Formula; Symmetry; Method; Result
C3H4KN7O; P21; r2SCAN+rVV10; "cell volume V 337.9 Å³; number of atoms in the cell 32"
CuGaSi₂O₆; R3, rhombohedral; DFT-LDA; volume of the conventional unit cell (hexagonal axes, Z = 3) 261.2 Å³
Fe₄PdPt₃; I4/mmm, tetragonal; DFT (PBEsol); "volume of the unit cell (16 atoms) 213.8 Å³; volume per atom 13.36 Å³"
Ca4MgAl2Si3O14; P1; r2SCAN+rVV10; "unit cell volume (24 atoms) 299.0 Å³; volume per atom 12.46 Å³"